{"compound": "As in Al6Ga30N36", "method": "VASP (PBE+U)", "trap level above the valence band edge [eV]": 0.3157, "h⁺ capture barrier [eV]": 0.00439, "DLTS peak position [K]": 150, "radiative C_n [10⁻¹³ cm³/s]": 7.18}
{"compound": "Li–O pair in the 400 nm Ga18In18N36 layer doped at 1×10¹⁷ cm⁻³", "method": "HSE06 with charge correction, band edges from PBE+U corrected to HSE06", "trap level above the valence band edge [eV]": 0.7149}
{"compound": "Hg center in 1e18 cm⁻³ doped Ga17In19N36 of thickness 1000 nm", "method": "VASP (HSE06 on PBE+U geometries)", "trap level above the valence band edge [eV]": 0.7387, "log10 SRH carrier lifetime [s]": -8.77, "open-circuit photovoltage [V]": 1.17}
{"compound": "Sb dopant in Al12Ga24N36", "method": "VASP (PBE+U)", "trap level above the valence band edge [eV]": 1.042, "h⁺ capture barrier [eV]": 0.462, "log₁₀ of the hole capture constant c_p [cm³/s]": -11.3, "energy of the luminescence band [eV]": 2.63}
{"compound": "Ca dopant in Ga31In5N36", "method": "VASP (PBE+U)", "trap level above the valence band edge [eV]": 0.6489, "log₁₀ of the hole capture constant c_p [cm³/s]": -5.57, "DLTS peak position [K]": 278, "energy of the luminescence band [eV]": 1.59}
{"compound": "C defect in 1e17 cm⁻³ doped Ga19In17N36 of thickness 600 nm", "method": "VASP (PBE+U)", "trap level above the valence band edge [eV]": 0.7989, "solar cell efficiency η [%]": 10.8}
{"compound": "Hg in Al19Ga11In6N36", "method": "VASP (PBE)", "trap level above the valence band edge [eV]": 0.5802, "h⁺ capture barrier [eV]": 0.359, "DLTS peak position [K]": 341, "energy of the luminescence band [eV]": 2.75}